At the r²SCAN level, SnGe8C in Cm shows a DOS within ~0.4 eV of E_F of 0.077 states/eV per atom, a modulus of rigidity (Hill average) of 54.49 GPa, a modulus of elasticity (Hill average) of 131.9 GPa, a ν_VRH of 0.210, a theoretical Vickers hardness (H_v, empirical model) of 8.228 GPa and a polycrystalline longitudinal sound velocity of 5.184 km/s.